First-principles data

Formula & Functional & Remark & Result \\
\hline
Ge$_{0.875}$Sn$_{0.125}$/Si$_{0.375}$Ge$_{0.625}$ interface, strained to Ge (001) & HSE06 + spin-orbit coupling & - & VBO (Ge$_{0.875}$Sn$_{0.125}$ relative to Si$_{0.375}$Ge$_{0.625}$) 0.473 eV; theoretical bandgap of Si$_{0.375}$Ge$_{0.625}$ 0.719 eV \\
β-Al$_{1.25}$Ga$_{0.75}$O$_{3}$/β-Al$_{0.5}$Ga$_{1.5}$O$_{3}$ interface, strained to β-Al$_{0.5}$Ga$_{1.5}$O$_{3}$ (001) & a dielectric-dependent hybrid + spin-orbit coupling & this method failed a lab check: barrier for holes & VBO (β-Al$_{1.25}$Ga$_{0.75}$O$_{3}$ relative to β-Al$_{0.5}$Ga$_{1.5}$O$_{3}$) -0.185 eV \\
AlN/Al0.75Ga0.25N on GaN(0001) & HSE06 + spin-orbit coupling & this method failed a lab check: barrier for holes & VBO (AlN relative to Al$_{0.75}$Ga$_{0.25}$N) -0.090 eV \\
β-Al$_{0.25}$Ga$_{1.75}$O$_{3}$/β-Al$_{1.5}$In$_{0.5}$O$_{3}$ interface, strained to β-Ga$_{2}$O$_{3}$ (001) & a dielectric-dependent hybrid + spin-orbit coupling & this method failed a lab check: barrier for holes & VBO (β-Al$_{0.25}$Ga$_{1.75}$O$_{3}$ relative to β-Al$_{1.5}$In$_{0.5}$O$_{3}$) 0.291 eV \\
β-AlIn$_{0.25}$Ga$_{0.75}$O$_{3}$/β-Al$_{0.75}$Ga$_{1.25}$O$_{3}$ interface, strained to β-Al$_{0.75}$Ga$_{1.25}$O$_{3}$ (001) & a dielectric-dependent hybrid + spin-orbit coupling & this method failed a lab check: barrier for holes & VBO (β-AlIn$_{0.25}$Ga$_{0.75}$O$_{3}$ relative to β-Al$_{0.75}$Ga$_{1.25}$O$_{3}$) -0.053 eV \\
CaZrO$_{3}$/LaAl$_{0.25}$Sc$_{0.75}$O$_{3}$ interface, strained to LaAl$_{0.25}$Sc$_{0.75}$O$_{3}$ (001) & a dielectric-dependent hybrid + spin-orbit coupling & - & VBO (CaZrO$_{3}$ relative to LaAl$_{0.25}$Sc$_{0.75}$O$_{3}$) -0.535 eV; theoretical bandgap of CaZrO$_{3}$ 6.180 eV; theoretical bandgap of LaAl$_{0.25}$Sc$_{0.75}$O$_{3}$ 6.285 eV \\
β-Al0.5Ga1.5O3/β-AlIn0.25Ga0.75O3 on β-Ga2O3(001) & a dielectric-dependent hybrid + spin-orbit coupling & this method failed a lab check: barrier for holes & VBO (β-Al$_{0.5}$Ga$_{1.5}$O$_{3}$ relative to β-AlIn$_{0.25}$Ga$_{0.75}$O$_{3}$) 0.150 eV \\
In0.625Ga0.375As0.875Sb0.125/Al0.625Ga0.375As0.8125Sb0.1875 on InP(001) & HSE06 + spin-orbit coupling & - & VBO (In$_{0.625}$Ga$_{0.375}$As$_{0.875}$Sb$_{0.125}$ relative to Al$_{0.625}$Ga$_{0.375}$As$_{0.8125}$Sb$_{0.1875}$) 0.275 eV; theoretical bandgap of In$_{0.625}$Ga$_{0.375}$As$_{0.875}$Sb$_{0.125}$ 0.347 eV \\
LaAl$_{0.5}$Sc$_{0.5}$O$_{3}$/K$_{0.5}$Ag$_{0.5}$TaO$_{3}$ interface, strained to SrTiO$_{3}$ (001) & a dielectric-dependent hybrid + spin-orbit coupling & - & VBO (LaAl$_{0.5}$Sc$_{0.5}$O$_{3}$ relative to K$_{0.5}$Ag$_{0.5}$TaO$_{3}$) -0.384 eV; theoretical bandgap of LaAl$_{0.5}$Sc$_{0.5}$O$_{3}$ 6.456 eV; theoretical bandgap of K$_{0.5}$Ag$_{0.5}$TaO$_{3}$ 3.496 eV \\
β-Al0.25Ga1.75O3/β-Al0.25In0.5Ga1.25O3 on β-Al0.75In0.5Ga0.75O3(010) & a dielectric-dependent hybrid + spin-orbit coupling & this method failed a lab check: barrier for holes & VBO (β-Al$_{0.25}$Ga$_{1.75}$O$_{3}$ relative to β-Al$_{0.25}$In$_{0.5}$Ga$_{1.25}$O$_{3}$) -0.0652 eV \\
In$_{0.4375}$Al$_{0.5625}$P/In$_{0.25}$Ga$_{0.75}$As$_{0.125}$P$_{0.875}$ interface, strained to GaAs (001) & HSE06 + spin-orbit coupling & - & VBO (In$_{0.4375}$Al$_{0.5625}$P relative to In$_{0.25}$Ga$_{0.75}$As$_{0.125}$P$_{0.875}$) -0.455 eV; theoretical bandgap of In$_{0.4375}$Al$_{0.5625}$P 2.177 eV; theoretical bandgap of In$_{0.25}$Ga$_{0.75}$As$_{0.125}$P$_{0.875}$ 1.879 eV \\
GaSb/Cd$_{0.8125}$Mg$_{0.1875}$Se interface, strained to GaSb (110) & HSE06 + spin-orbit coupling & - & VBO (GaSb relative to Cd$_{0.8125}$Mg$_{0.1875}$Se) 1.64 eV; theoretical bandgap of GaSb 0.593 eV; theoretical bandgap of Cd$_{0.8125}$Mg$_{0.1875}$Se 1.71 eV \\
SrHfO$_{3}$/LaLuO$_{3}$ interface, strained to LaLuO$_{3}$ (001) & a dielectric-dependent hybrid + spin-orbit coupling & - & VBO (SrHfO$_{3}$ relative to LaLuO$_{3}$) -0.735 eV; theoretical bandgap of SrHfO$_{3}$ 6.26 eV; theoretical bandgap of LaLuO$_{3}$ 6.56 eV \\
Si$_{0.5}$Ge$_{0.5}$/Si$_{0.375}$Ge$_{0.625}$ interface, strained to Si$_{0.5}$Ge$_{0.5}$ (001) & HSE06 + spin-orbit coupling & - & VBO (Si$_{0.5}$Ge$_{0.5}$ relative to Si$_{0.375}$Ge$_{0.625}$) -0.134 eV; theoretical bandgap of Si$_{0.5}$Ge$_{0.5}$ 0.968 eV; theoretical bandgap of Si$_{0.375}$Ge$_{0.625}$ 0.936 eV \\
In$_{0.25}$Al$_{0.75}$As$_{0.625}$P$_{0.375}$/InP interface, strained to InP (001) & HSE06 + spin-orbit coupling & - & VBO (In$_{0.25}$Al$_{0.75}$As$_{0.625}$P$_{0.375}$ relative to InP) 0.083 eV; theoretical bandgap of In$_{0.25}$Al$_{0.75}$As$_{0.625}$P$_{0.375}$ 1.646 eV; theoretical bandgap of InP 1.384 eV \\
Mg$_{0.3125}$Zn$_{0.6875}$O/ZnO interface, strained to ZnO (10−10) & HSE06 + spin-orbit coupling & this method failed a lab check: barrier for holes & VBO (Mg$_{0.3125}$Zn$_{0.6875}$O relative to ZnO) -0.252 eV \\